Calculated properties

Cu2YSi2 (space group Fmmm); HSE12s; average volume per atom 15.8 A^3/atom
AcNaP2S6 (space group P-1); r2SCAN; average volume per atom 25.3 A^3/atom
PbSn4GeSi2 (space group I-4); HISS; average volume per atom 29.3 A^3/atom
Cd3ZnTe4 (space group Pmm2); PBEsol; average volume per atom 32.5 A^3/atom
CuAcOS (space group P4/nmm); r2SCAN; average volume per atom 18.2 A^3/atom
Hf2CO (space group R-3m); r2SCAN; average volume per atom 12.2 A^3/atom
K2AgAuTe2 (space group P-6m2); LAK; average volume per atom 33.1 A^3/atom
Ag4O3 (space group I41/amd); r2SCAN; average volume per atom 16.1 A^3/atom
Zn4BeSeTe4 (space group Imm2), (100) biaxial strain, ε = +1%; PET-OMat-S+D3(BJ) (machine-learned potential); average volume per atom 26.1 A^3/atom
ScBiSr2O6 (space group Fm-3m); r2SCAN; average volume per atom 14.0 A^3/atom
ZrSc2BaO6 (space group C2/m); r2SCAN; average volume per atom 16.6 A^3/atom
Pt8Co2Mn (space group C2/m); PBEsol; average volume per atom 14.1 A^3/atom